DFT results

MACE-MPA-0+D3(BJ) (machine-learned potential) predicts that rhombohedral NaLi2Rh3Te6 (R-3, No. 148) has a volume of the unit cell (hexagonal axes) of 787.0 Å³ and a number of formula units Z of 3.